Calculated properties

Task: estimate the r2SCAN result for monoclinic Sr2Ir2Zn3 in C2/m.
Answer: energy above hull 9 meV/atom, cohesive energy 3.55 eV/atom, states at Fermi level 0.44 per eV per atom, unenhanced Sommerfeld coefficient 7.21 mJ/(mol K²), density 8.45 g/cm³ and formation energy with spin-orbit coupling -0.352 eV/atom

Q: What does r2SCAN give for rhombohedral Ca2MgZn16 in R3m?
A: The energy above hull is 18 meV/atom, the cohesive energy is 1.76 eV/atom, the states at Fermi level is 0.32 per eV per atom, the unenhanced Sommerfeld coefficient is 14.2 mJ/(mol K²) and the density is 6.24 g/cm³.

Q: What does r2SCAN give for trigonal Na2Tl7 in P-31m?
A: The energy above hull is 22 meV/atom, the cohesive energy is 1.93 eV/atom, the states at Fermi level is 0.37 per eV per atom, the unenhanced Sommerfeld coefficient is 7.92 mJ/(mol K²), the density is 9.49 g/cm³ and the formation energy with spin-orbit coupling is -0.090 eV/atom.

Task: estimate the PBEsol+DMFT result for orthorhombic La2NiGa3 in Pmm2.
Answer: electronic heat capacity coefficient γ 11.604 mJ/(mol K²)

Q: What does r2SCAN give for tetragonal BaRuZn2Ge in P4/mmm?
A: The energy above hull is 35 meV/atom, the cohesive energy is 3.40 eV/atom, the states at Fermi level is 0.28 per eV per atom, the unenhanced Sommerfeld coefficient is 3.25 mJ/(mol K²) and the density is 6.46 g/cm³.

Q: What does r2SCAN give for orthorhombic Zr3FeAu in Fmmm?
A: The energy above hull is 162 meV/atom, the cohesive energy is 5.22 eV/atom, the states at Fermi level is 0.89 per eV per atom, the unenhanced Sommerfeld coefficient is 10.50 mJ/(mol K²), the density is 8.83 g/cm³ and the formation energy with spin-orbit coupling is -0.199 eV/atom.

Task: estimate the r2SCAN result for SrRhAl3 in P4/nmm.
Answer: energy above hull 70 meV/atom, cohesive energy 4.19 eV/atom, states at Fermi level 0.43 per eV per atom, unenhanced Sommerfeld coefficient 5.10 mJ/(mol K²) and density 4.35 g/cm³

Q: What does PBEsol+DMFT give for rhombohedral PdPbI6 in R-3m (-0.75% biaxial strain in the (0001) plane)?
A: The electronic heat capacity coefficient γ is 5.736 mJ/(mol K²).

Q: What does r2SCAN give for tetragonal Mn4Rh5Zn in P4/mmm?
A: The energy above hull is 3 meV/atom, the cohesive energy is 4.59 eV/atom, the states at Fermi level is 0.71 per eV per atom, the unenhanced Sommerfeld coefficient is 16.8 mJ/(mol K²) and the density is 9.67 g/cm³.

Task: estimate the r2SCAN result for LaNiIrSn2 in P4/nmm.
Answer: energy above hull 0.0 meV/atom, cohesive energy 5.09 eV/atom, states at Fermi level 0.43 per eV per atom, unenhanced Sommerfeld coefficient 5.05 mJ/(mol K²), density 10 g/cm³ and formation energy with spin-orbit coupling -0.635 eV/atom

Task: estimate the r2SCAN+rVV10 result for rhombohedral Zr2BBr2 in R-3m.
Answer: energy above hull 0.0 meV/atom, cohesive energy 5.60 eV/atom, states at Fermi level 0.24 per eV per atom, unenhanced Sommerfeld coefficient 2.85 mJ/(mol K²) and density 5.57 g/cm³

Task: estimate the r2SCAN result for tetragonal ordered In0.8Al0.2As in I-4m2.
Answer: lowest optical phonon at the zone centre (negative if imaginary) 45.99 cm⁻¹, mean linear thermal expansion coefficient at 300 K 4.534 10⁻⁶/K, mean Grüneisen parameter at 300 K 0.582, heat capacity at constant pressure at 300 K 46.98 J/(mol K) and entropy at 298.15 K 73.38 J/(mol K)

Q: What does r2SCAN give for monoclinic Mg2MnPd3 in C2/m?
A: The energy above hull is 21 meV/atom, the cohesive energy is 3.80 eV/atom, the states at Fermi level is 0.31 per eV per atom, the unenhanced Sommerfeld coefficient is 4.38 mJ/(mol K²) and the density is 7.59 g/cm³.

Task: estimate the PBEsol+DMFT result for a (100)-oriented monoclinic Ru2Ir3Co2 surface in C2/m (13.0 Å film).
Answer: electronic heat capacity coefficient γ 39.235 mJ/(mol K²)

Q: What does r2SCAN+U give for trigonal Rb3Cu2NiCl9 in P-3m1?
A: The energy above hull is 61 meV/atom, the states at Fermi level is 0.16 per eV per atom, the unenhanced Sommerfeld coefficient is 5.7 mJ/(mol K²) and the density is 3.66 g/cm³.

Q: What does PET-MAD, harmonic, at constant volume, on a structure that the potential relaxed and DFT didn't give for Al2MoSe4 in R-3?
A: The harmonic heat capacity at 298 K by a learned potential is 158.9 J/(mol K).

Q: What does r2SCAN give for Cu6Au5Si in Immm?
A: The energy above hull is 34 meV/atom, the cohesive energy is 3.79 eV/atom, the states at Fermi level is 0.26 per eV per atom, the unenhanced Sommerfeld coefficient is 7.4 mJ/(mol K²), the density is 13.6 g/cm³ and the formation energy with spin-orbit coupling is -0.032 eV/atom.

Q: What does r2SCAN give for HfAlSi in Cmcm?
A: The energy above hull is 88 meV/atom, the cohesive energy is 5.36 eV/atom, the states at Fermi level is 0.40 per eV per atom, the unenhanced Sommerfeld coefficient is 2.85 mJ/(mol K²), the density is 7.65 g/cm³ and the formation energy with spin-orbit coupling is -0.490 eV/atom.

Q: What does r2SCAN give for LaYSc2 in Fm-3m?
A: The energy above hull is 84 meV/atom, the cohesive energy is 3.94 eV/atom, the states at Fermi level is 1.16 per eV per atom, the unenhanced Sommerfeld coefficient is 10.96 mJ/(mol K²) and the density is 4.42 g/cm³.

Q: What does r2SCAN give for cubic Zr4Pd2N in Fd-3m?
A: The isochoric heat capacity (50 K) is 49.0 J/(mol K), the isochoric heat capacity (100 K) is 105.7 J/(mol K), the isochoric heat capacity (200 K) is 147.0 J/(mol K), the isochoric heat capacity (298 K) is 160.3 J/(mol K), the isochoric heat capacity (600 K) is 170.8 J/(mol K) and the isochoric heat capacity (1000 K) is 172.9 J/(mol K).

Task: estimate the r2SCAN result for rhombohedral Au3AsS3 in R3c.
Answer: isochoric heat capacity (50 K) 72.8 J/(mol K), isochoric heat capacity (100 K) 107.8 J/(mol K), isochoric heat capacity (200 K) 146.3 J/(mol K), isochoric heat capacity (298 K) 160.3 J/(mol K), isochoric heat capacity (600 K) 170.8 J/(mol K) and isochoric heat capacity (1000 K) 172.9 J/(mol K)

Task: estimate the r2SCAN+rVV10, harmonic result for monoclinic Ag2Ga2Te3Se in C2.
Answer: ratio of the lowest phonon gap's upper edge to its lower (1 if there is no gap) by r2SCAN 1.21, zero-point energy by r2SCAN 22.7 meV per atom and vibrational entropy at 298 K by r2SCAN 349.6 J/(mol K)

Q: What does a learned potential, harmonic, on a structure that the potential relaxed and DFT didn't give for rhombohedral scandium carbodiimide (Sc2(CN2)3) in R-3c?
A: The ratio of the lowest phonon gap's upper edge to its lower (1 if there is no gap) by a learned potential is 1.04, the zero-point energy by a learned potential is 113.4 meV per atom and the vibrational entropy at 298 K by a learned potential is 168 J/(mol K).

Task: estimate the r2SCAN result for tetragonal Ni3Zn in I4/mmm.
Answer: energy above hull 20 meV/atom, cohesive energy 3.96 eV/atom, states at Fermi level 0.78 per eV per atom, unenhanced Sommerfeld coefficient 7.32 mJ/(mol K²) and density 9.09 g/cm³